Task: estimate the r2SCAN result for Tl2Cr3Se6 (space group C2/m).
Answer: energy above hull (E$_{hull}$) 1 meV per atom, atomization energy per atom 3.44 eV atom⁻¹, total DOS at the Fermi energy 0.28 per eV per atom, bare Sommerfeld coefficient 7.4 mJ/(mol K²), density 6.42 g/cm^3 and formation energy with SOC -0.705 eV atom⁻¹

Task: estimate the r²SCAN+rVV10 result for a-SiBH (atomic ratio Si:B:H = 62:16:22, ρ = 1.981 g/cm³) (remark: a learned potential made the glass).
Answer: lattice vibrational entropy at 300 K 1.96 k_B per atom and zero-point energy 101 meV per atom

Task: estimate the r²SCAN+rVV10 result for amorphous Ge40Ga25Se35 (remark: a learned potential made the glass).
Answer: lattice vibrational entropy at 300 K 4.40 k_B per atom and zero-point energy 29.4 meV per atom

Q: What does r2SCAN give for Ba$_{4}$Ni (space group Fdd2)?
A: The energy above hull (E$_{hull}$) is 31 meV per atom, the atomization energy per atom is 2.53 eV atom⁻¹, the total DOS at the Fermi energy is 0.79 per eV per atom, the bare Sommerfeld coefficient is 9.35 mJ/(mol K²) and the density is 3.86 g/cm^3.

Q: What does r²SCAN+rVV10 give for BaAu$_{2}$P (space group I$\bar{4}$m2)?
A: The energy above hull (E$_{hull}$) is 33 meV per atom, the atomization energy per atom is 4.10 eV atom⁻¹, the total DOS at the Fermi energy is 0.42 per eV per atom, the bare Sommerfeld coefficient is 4.00 mJ/(mol K²), the density is 9.63 g/cm^3 and the formation energy with SOC is -0.752 eV atom⁻¹.

Task: estimate the PBEsol+DMFT result for CoAuSn$_{4}$ (space group P4/mmm).
Answer: Sommerfeld parameter γ 7.668 mJ/(mol K²)

Task: estimate the r²SCAN+rVV10 result for La$_{6}$CBi$_{2}$N (space group Fm$\bar{3}$m).
Answer: energy above hull (E$_{hull}$) 33 meV per atom, atomization energy per atom 5.22 eV atom⁻¹, total DOS at the Fermi energy 0.74 per eV per atom, bare Sommerfeld coefficient 17.3 mJ/(mol K²), density 7.78 g/cm^3 and formation energy with SOC -0.904 eV atom⁻¹

Task: estimate the r2SCAN result for Ti$_{6}$Sn$_{2}$P (space group P$\bar{6}$2m).
Answer: energy above hull (E$_{hull}$) 0.0 meV per atom, atomization energy per atom 4.89 eV atom⁻¹, total DOS at the Fermi energy 0.66 per eV per atom, bare Sommerfeld coefficient 14.04 mJ/(mol K²), density 5.87 g/cm^3 and formation energy with SOC -0.671 eV atom⁻¹

Q: What does r2SCAN give for MoMn$_{5}$Co$_{6}$ (space group Immm)?
A: The energy above hull (E$_{hull}$) is 35 meV per atom, the atomization energy per atom is 4.31 eV atom⁻¹, the total DOS at the Fermi energy is 0.51 per eV per atom, the bare Sommerfeld coefficient is 14.3 mJ/(mol K²) and the density is 8.35 g/cm^3.

Task: estimate the r²SCAN, harmonic, at constant volume result for CoB (space group Pnma).
Answer: isochoric heat capacity at 298 K from r2SCAN harmonic lattice dynamics 35.4 J/(mol K)
In the lab, it shows a heat capacity of 34.6 J/(mol K) (B27, 298 K).

Q: What does r²SCAN+U give for Cu$_{6}$CoF$_{12}$ (space group P$\bar{1}$)?
A: The energy above hull (E$_{hull}$) is 63 meV per atom, the total DOS at the Fermi energy is 0.33 per eV per atom, the bare Sommerfeld coefficient is 14.6 mJ/(mol K²) and the density is 5.01 g/cm^3.

Q: What does PBEsol+DMFT give for Ir$_{3}$Co$_{2}$ (space group I4/mmm)?
A: The Sommerfeld parameter γ is 31.545 mJ/(mol K²).

Task: estimate the PBEsol+DMFT result for Mn$_{5}$B$_{2}$Ga (space group I4/mcm).
Answer: Sommerfeld parameter γ 93.52 mJ/(mol K²)

Task: estimate the r2SCAN result for YRhGa$_{4}$ (space group Pmma).
Answer: energy above hull (E$_{hull}$) 90 meV per atom, atomization energy per atom 4.13 eV atom⁻¹, total DOS at the Fermi energy 0.32 per eV per atom, bare Sommerfeld coefficient 4.56 mJ/(mol K²) and density 7.36 g/cm^3

Task: estimate the r²SCAN, harmonic, at constant volume result for Mg$_{4}$Al$_{3}$Cr$_{4}$SbS$_{16}$ (space group P2/m) (element: Sb).
Answer: isochoric heat capacity at 298 K from r2SCAN harmonic lattice dynamics 610 J/(mol K)

Q: What does r²SCAN+rVV10 give for Sn2SeS3 (space group Cm)?
A: The constant-volume heat capacity at 50 K is 36.6 J/(mol K), the constant-volume heat capacity at 100 K is 83.4 J/(mol K), the constant-volume heat capacity at 200 K is 125.4 J/(mol K), the constant-volume heat capacity at 298 K is 138.0 J/(mol K), the constant-volume heat capacity at 600 K is 146.4 J/(mol K) and the constant-volume heat capacity at 1000 K is 148.8 J/(mol K).

Q: What does r²SCAN+rVV10 give for HgIn$_{4}$P$_{4}$S (space group R3m)?
A: The vib. entropy (50 K) is 63 J/(mol K), the vib. entropy (100 K) is 138 J/(mol K), the vib. entropy (200 K) is 259 J/(mol K), the vib. entropy (298 K) is 346 J/(mol K), the vib. entropy (600 K) is 511 J/(mol K) and the vib. entropy (1000 K) is 637 J/(mol K).

Task: estimate the r²SCAN+rVV10 result for As2Te2S (space group P-1).
Answer: constant-volume heat capacity at 50 K 55.0 J/(mol K), constant-volume heat capacity at 100 K 88.0 J/(mol K), constant-volume heat capacity at 200 K 111.5 J/(mol K), constant-volume heat capacity at 298 K 118.0 J/(mol K), constant-volume heat capacity at 600 K 123.0 J/(mol K) and constant-volume heat capacity at 1000 K 124.0 J/(mol K)

Q: What does r²SCAN, harmonic give for rocksalt ScS (at: L)?
A: The ratio of the frequencies just above and just below the lowest phonon gap in r2SCAN (1 for a gapless spectrum) is 1.53, the zero-point energy (r2SCAN) is 41.4 meV per atom, the entropy of lattice vibrations at 298 K at the r2SCAN level is 53.4 J/(mol K) and the ω$_{min}$(L) from r2SCAN (negative if imaginary) is 64 cm-1.

Task: estimate the r2SCAN result for ScCu$_{2}$Ag (space group Fm$\bar{3}$m).
Answer: energy above hull (E$_{hull}$) 108 meV per atom, atomization energy per atom 3.81 eV atom⁻¹, total DOS at the Fermi energy 0.60 per eV per atom, bare Sommerfeld coefficient 5.64 mJ/(mol K²) and density 7.59 g/cm^3

Q: What does r2SCAN give for Ca5ScAg6 (space group Cmmm)?
A: The energy above hull (E$_{hull}$) is 40 meV per atom, the atomization energy per atom is 2.90 eV atom⁻¹, the total DOS at the Fermi energy is 0.76 per eV per atom, the bare Sommerfeld coefficient is 21.4 mJ/(mol K²) and the density is 5.14 g/cm^3.

Q: What does r2SCAN give for TiSi$_{3}$O$_{8}$ (space group C2/m)?
A: The minimum optical phonon frequency ω$_{min}$ at the Γ point (imaginary modes negative) is 156.3 cm-1, the linear CTE α$_{avg}$ (300 K) is 4.139 ×10⁻⁶ K⁻¹, the Grüneisen parameter at 300 K is 1.189, the constant-pressure heat capacity at 300 K is 181.9 J/(mol K) and the standard entropy at 298.15 K is 117.83 J/(mol K).

Task: estimate the r²SCAN+U result for Cs$_{2}$VF$_{4}$ (space group I4/mmm).
Answer: constant-volume heat capacity at 50 K 52.5 J/(mol K), constant-volume heat capacity at 100 K 102.2 J/(mol K), constant-volume heat capacity at 200 K 145.6 J/(mol K), constant-volume heat capacity at 298 K 159.6 J/(mol K), constant-volume heat capacity at 600 K 170.8 J/(mol K) and constant-volume heat capacity at 1000 K 172.9 J/(mol K)

Q: What does r2SCAN give for Ti$_{4}$NbCo$_{5}$ (space group P4/mmm)?
A: The energy above hull (E$_{hull}$) is 3 meV per atom, the atomization energy per atom is 5.23 eV atom⁻¹, the total DOS at the Fermi energy is 0.60 per eV per atom, the bare Sommerfeld coefficient is 14.1 mJ/(mol K²) and the density is 7.07 g/cm^3.

Q: What does r²SCAN+rVV10 give for FrCoAmSe$_{3}$ (space group Cmcm)?
A: The energy above hull (E$_{hull}$) is 0.0 meV per atom, the total DOS at the Fermi energy is 0.42 per eV per atom, the bare Sommerfeld coefficient is 5.94 mJ/(mol K²), the density is 6.89 g/cm^3 and the formation energy with SOC is -1.294 eV atom⁻¹.

Q: What does r2SCAN give for Ca$_{2}$CuAuSb$_{2}$ (space group Pm)?
A: The energy above hull (E$_{hull}$) is 49 meV per atom, the atomization energy per atom is 3.57 eV atom⁻¹, the total DOS at the Fermi energy is 0.02 per eV per atom, the bare Sommerfeld coefficient is 0.30 mJ/(mol K²), the density is 6.62 g/cm^3 and the formation energy with SOC is -0.812 eV atom⁻¹.

Task: estimate the r2SCAN result for Sc5BS4 (space group I4/m).
Answer: energy above hull (E$_{hull}$) 14 meV per atom, atomization energy per atom 5.68 eV atom⁻¹, total DOS at the Fermi energy 0.31 per eV per atom, bare Sommerfeld coefficient 7.2 mJ/(mol K²) and density 3.50 g/cm^3

Task: estimate the r²SCAN+rVV10 result for Ba$_{3}$SrCu$_{4}$ (space group P3m1).
Answer: energy above hull (E$_{hull}$) 6 meV per atom, atomization energy per atom 3.16 eV atom⁻¹, total DOS at the Fermi energy 0.52 per eV per atom, bare Sommerfeld coefficient 9.68 mJ/(mol K²) and density 4.65 g/cm^3

Task: estimate the r2SCAN result for Pd14CuSb (space group Amm2).
Answer: energy above hull (E$_{hull}$) 30 meV per atom, atomization energy per atom 4.10 eV atom⁻¹, total DOS at the Fermi energy 1.15 per eV per atom, bare Sommerfeld coefficient 43.4 mJ/(mol K²), density 11.54 g/cm^3 and formation energy with SOC -0.105 eV atom⁻¹

Q: What does r²SCAN+rVV10 give for Ag4AuTe5 (space group I4/m)?
A: The energy above hull (E$_{hull}$) is 48 meV per atom, the atomization energy per atom is 2.93 eV atom⁻¹, the total DOS at the Fermi energy is 0.49 per eV per atom, the bare Sommerfeld coefficient is 11.6 mJ/(mol K²), the density is 8.67 g/cm^3 and the formation energy with SOC is -0.032 eV atom⁻¹.

Task: estimate the PBEsol+DMFT result for a thin (100)-oriented layer of IrB (about 8 Å thick, with Co for the outermost Ir).
Answer: Sommerfeld parameter γ 4.746 mJ/(mol K²)

Task: estimate the PBEsol+DMFT result for CuCo$_{5}$ (space group Cmmm).
Answer: Sommerfeld parameter γ 117.30 mJ/(mol K²)